HSE06 hybrid DFT run on a-Si0.3Al0.28Y0.26Ta0.16O1.81 (remark: a learned potential made the glass) finished: calculated band gap Eg including band-tail states = 5.281 eV
r2SCAN meta-GGA run on amorphous lanthanum silicon oxynitride (La0.64Si0.36O1.372N0.205) (remark: a learned potential made the glass) finished: calculated band gap Eg including band-tail states = 3.556 eV
HSE06 hybrid DFT run on a-Al0.45La0.44Si0.11O1.56 (remark: a learned potential made the glass) finished: calculated band gap Eg including band-tail states = 5.424 eV